Computed values

r2SCAN+rVV10 gives PbRbI2F (#123) a splitting of the top two valence bands of 1.52 eV.